First-principles data

Sn$_{5}$Na (space group P$\bar{4}$2$_{1}$m) / r2SCAN / calculated band gap 0.0 eV
Sr2ZnBiSb (space group Cmc21), at 300 kelvin / r2SCAN+rVV10 / frequency below which heat is carried in 100 nm grains (50%) 34 cm-1 / frequency below which heat is carried in 100 nm grains (90%) 107 cm-1
YSm$_{2}$K$_{3}$Se$_{6}$ (space group C2/m) / r2SCAN+rVV10 shifted to the HSE06 gap / refractive index at long wavelengths 2.28 / electronic permittivity 5.21 / refractive index at 589 nm 2.43 / birefringence at long wavelengths 0.128 / birefringence at 589 nm 0.178 / Abbe number 11
Tb4Sb3 (space group I-43d) / r2SCAN+rVV10 / states at Fermi level with spin-orbit coupling 0.95 per eV per atom